Computed values

* PtFe5 [Cmmm]: r2SCAN meta-GGA cell volume V 150.5 Å³, number of formula units Z 2
* chalcopyrite copper indium selenide [I-42d]: PET-OMAD-S (machine-learned potential) cell volume V 385.5 Å³, number of formula units Z 4
* AlThSi2 [P-3m1]: r2SCAN meta-GGA cell volume V (Z = 2) 166.8 Å³
* CuPb4Se2Te3 [I4mm]: DFT (PBEsol) cell volume V 571.8 Å³, number of atoms in the cell 20
* MoEu2BaO6 [Fm-3m]: PBE+U cell volume V (40 atoms) 681.6 Å³, volume per atom 17.04 Å³
* MgGeAs2 [I-42d]: Hartree-Fock cell volume V 407.7 Å³, number of formula units Z 4
* Rb2UNp2Te6 [C2/m]: r²SCAN+rVV10 cell volume V 902.9 Å³, number of atoms in the cell 22
* ScTeSe [Cm]: DFT (PBEsol) cell volume V 278.9 Å³, number of atoms in the cell 12